Simulation summary

| Compound | Symmetry | Method | Unscreened Drude plasma frequency ħω_p [eV] | Minimum unscreened plasma energy over polarizations [eV] | Lowest plasmon energy [eV] | Plasmonic figure of merit −ε′/ε″ at 633 nm | Solar-weighted absorptance of an optically thick sample [%] | Visible light transmittance of a 10 nm film [%] |
|---|---|---|---|---|---|---|---|---|
| rhombohedral Ta5Nb2Ni6 | R-3m, #166 | r2SCAN | 2.71 | 2.59 | 20.75 | 0.16 | 36 | 20 |